{"formula": "RbTbSe2", "sg": "No. 166", "xc": "r²SCAN+rVV10", "average phonon frequency of the Rb atoms [1/cm]": 83, "average phonon frequency of the Tb atoms [1/cm]": 103, "average phonon frequency of the Se atoms [1/cm]": 133}
{"formula": "Ca2Bi2O2S3", "sg": "No. 12", "xc": "r2SCAN", "average phonon frequency of the Ca atoms [1/cm]": 192, "average phonon frequency of the Bi atoms [1/cm]": 91, "average phonon frequency of the O atoms [1/cm]": 368, "average phonon frequency of the S atoms [1/cm]": 186}
{"formula": "SbSeI (antimony selenoiodide)", "sg": "No. 62", "xc": "r²SCAN+rVV10", "average phonon frequency of the Sb atoms [1/cm]": 101, "average phonon frequency of the Se atoms [1/cm]": 142, "average phonon frequency of the I atoms [1/cm]": 71}
{"formula": "wurtzite-stannite Cu2MnSiS4", "xc": "r2SCAN", "average phonon frequency of the Cu atoms [1/cm]": 117, "average phonon frequency of the Mn atoms [1/cm]": 155, "average phonon frequency of the Si atoms [1/cm]": 380, "average phonon frequency of the S atoms [1/cm]": 279}
{"formula": "Cs4PaO2(CO3)3", "sg": "No. 15", "xc": "r2SCAN", "mean phonon frequency [1/cm]": 418, "Debye temperature from the mean phonon frequency [K]": 803, "widest gap in the phonon density of states [1/cm]": 381, "ZPVE [meV atom⁻¹]": 77.8, "specific isochoric heat capacity cv at T = 298 K [J g⁻¹ K⁻¹]": 0.350}
{"formula": "V5Ge3B", "sg": "P63/mcm", "xc": "r2SCAN", "average phonon frequency of the V atoms [1/cm]": 253, "average phonon frequency of the Ge atoms [1/cm]": 206, "average phonon frequency of the B atoms [1/cm]": 539}
{"formula": "cubic Laves phase ZrW2", "xc": "r2SCAN", "average phonon frequency of the Zr atoms [1/cm]": 175, "average phonon frequency of the W atoms [1/cm]": 152}
{"formula": "WRu3", "sg": "Pmmn", "xc": "r2SCAN", "average phonon frequency of the W atoms [1/cm]": 127, "average phonon frequency of the Ru atoms [1/cm]": 186}
{"formula": "Zn5Al2S8", "sg": "I-4m2", "xc": "r2SCAN", "average phonon frequency of the Zn atoms [1/cm]": 148, "average phonon frequency of the Al atoms [1/cm]": 327, "average phonon frequency of the S atoms [1/cm]": 271}
{"formula": "K2YbMgBi2", "sg": "No. 115", "xc": "r²SCAN+rVV10", "average phonon frequency of the K atoms [1/cm]": 94, "average phonon frequency of the Yb atoms [1/cm]": 86, "average phonon frequency of the Mg atoms [1/cm]": 181, "average phonon frequency of the Bi atoms [1/cm]": 68}
{"formula": "PrHg", "sg": "No. 221", "xc": "r2SCAN", "average phonon frequency of the Pr atoms [1/cm]": 83, "average phonon frequency of the Hg atoms [1/cm]": 52}
{"formula": "BaGd2O4", "sg": "No. 227", "xc": "r2SCAN", "average phonon frequency of the Ba atoms [1/cm]": 109, "average phonon frequency of the Gd atoms [1/cm]": 135, "average phonon frequency of the O atoms [1/cm]": 353}
{"formula": "Ag2GeTeO6", "sg": "No. 163", "xc": "r2SCAN", "average phonon frequency of the Ag atoms [1/cm]": 81, "average phonon frequency of the Ge atoms [1/cm]": 275, "average phonon frequency of the Te atoms [1/cm]": 248, "average phonon frequency of the O atoms [1/cm]": 462}
{"formula": "Sm2O2Se", "sg": "No. 164", "xc": "r2SCAN", "average phonon frequency of the Sm atoms [1/cm]": 139, "average phonon frequency of the O atoms [1/cm]": 391, "average phonon frequency of the Se atoms [1/cm]": 148}
{"formula": "ZnMnAlS4", "sg": "Imma", "xc": "r2SCAN", "average phonon frequency of the Zn atoms [1/cm]": 146, "average phonon frequency of the Mn atoms [1/cm]": 195, "average phonon frequency of the Al atoms [1/cm]": 269, "average phonon frequency of the S atoms [1/cm]": 251}
{"formula": "KNaZnO2", "sg": "No. 15", "xc": "r2SCAN", "average phonon frequency of the K atoms [1/cm]": 118, "average phonon frequency of the Na atoms [1/cm]": 235, "average phonon frequency of the Zn atoms [1/cm]": 183, "average phonon frequency of the O atoms [1/cm]": 349}
{"formula": "ThCr2Si2-type ScCo2Si2", "xc": "r2SCAN", "average phonon frequency of the Sc atoms [1/cm]": 185, "average phonon frequency of the Co atoms [1/cm]": 251, "average phonon frequency of the Si atoms [1/cm]": 366}
{"formula": "IrPdB", "sg": "No. 43", "xc": "r2SCAN", "average phonon frequency of the Ir atoms [1/cm]": 149, "average phonon frequency of the Pd atoms [1/cm]": 138, "average phonon frequency of the B atoms [1/cm]": 488}
{"formula": "Sr5SeS4", "sg": "No. 12", "xc": "r²SCAN+rVV10", "average phonon frequency of the Sr atoms [1/cm]": 122, "average phonon frequency of the Se atoms [1/cm]": 131, "average phonon frequency of the S atoms [1/cm]": 200}
{"formula": "Ba2CoF6", "sg": "No. 64", "xc": "r²SCAN+U", "average phonon frequency of the Ba atoms [1/cm]": 108, "average phonon frequency of the Co atoms [1/cm]": 219, "average phonon frequency of the F atoms [1/cm]": 241}
{"formula": "ReO2Cl3", "sg": "Pnnm", "xc": "r²SCAN+rVV10", "average phonon frequency of the Re atoms [1/cm]": 163, "average phonon frequency of the O atoms [1/cm]": 482, "average phonon frequency of the Cl atoms [1/cm]": 200}
{"formula": "PbIF (lead fluoroiodide)", "sg": "No. 129", "xc": "r²SCAN+rVV10", "average phonon frequency of the Pb atoms [1/cm]": 64, "average phonon frequency of the I atoms [1/cm]": 72, "average phonon frequency of the F atoms [1/cm]": 198}
{"formula": "SrGaAs", "sg": "Pnma", "xc": "r²SCAN+rVV10", "mean phonon frequency [1/cm]": 130, "Debye temperature from the mean phonon frequency [K]": 250, "widest gap in the phonon density of states [1/cm]": 0, "ZPVE [meV atom⁻¹]": 24.2, "specific isochoric heat capacity cv at T = 298 K [J g⁻¹ K⁻¹]": 0.311}
{"formula": "CuAl5Se8", "sg": "No. 111", "xc": "r2SCAN", "average phonon frequency of the Cu atoms [1/cm]": 114, "average phonon frequency of the Al atoms [1/cm]": 306, "average phonon frequency of the Se atoms [1/cm]": 150}
{"formula": "InP3O9 (indium metaphosphate)", "sg": "No. 9", "xc": "r2SCAN", "average phonon frequency of the In atoms [1/cm]": 173, "average phonon frequency of the P atoms [1/cm]": 648, "average phonon frequency of the O atoms [1/cm]": 531}
{"formula": "BaCa(HPO4)2", "sg": "P21/c", "xc": "r2SCAN", "average phonon frequency of the Ba atoms [1/cm]": 95, "average phonon frequency of the Ca atoms [1/cm]": 204, "average phonon frequency of the H atoms [1/cm]": 1548, "average phonon frequency of the P atoms [1/cm]": 633, "average phonon frequency of the O atoms [1/cm]": 493}
{"formula": "Mg3ZnS4", "sg": "No. 215", "xc": "r2SCAN", "average phonon frequency of the Mg atoms [1/cm]": 264, "average phonon frequency of the Zn atoms [1/cm]": 141, "average phonon frequency of the S atoms [1/cm]": 247}
{"formula": "GdCrO4 (gadolinium chromate(V))", "sg": "No. 98", "xc": "r²SCAN+U", "average phonon frequency of the Gd atoms [1/cm]": 131, "average phonon frequency of the Cr atoms [1/cm]": 401, "average phonon frequency of the O atoms [1/cm]": 415}
{"formula": "Ge3(PO4)F3", "sg": "P1", "xc": "r2SCAN", "average phonon frequency of the Ge atoms [1/cm]": 171, "average phonon frequency of the P atoms [1/cm]": 640, "average phonon frequency of the O atoms [1/cm]": 495, "average phonon frequency of the F atoms [1/cm]": 240}
{"formula": "Cs4CaMg3F12", "sg": "No. 166", "xc": "r2SCAN", "average phonon frequency of the Cs atoms [1/cm]": 72, "average phonon frequency of the Ca atoms [1/cm]": 234, "average phonon frequency of the Mg atoms [1/cm]": 348, "average phonon frequency of the F atoms [1/cm]": 253}
{"formula": "SrSO3 (strontium sulfite)", "sg": "No. 11", "xc": "r2SCAN", "average phonon frequency of the Sr atoms [1/cm]": 125, "average phonon frequency of the S atoms [1/cm]": 518, "average phonon frequency of the O atoms [1/cm]": 445}
{"formula": "Na3Ca2BiO6", "sg": "No. 70", "xc": "r2SCAN", "average phonon frequency of the Na atoms [1/cm]": 194, "average phonon frequency of the Ca atoms [1/cm]": 241, "average phonon frequency of the Bi atoms [1/cm]": 154, "average phonon frequency of the O atoms [1/cm]": 374}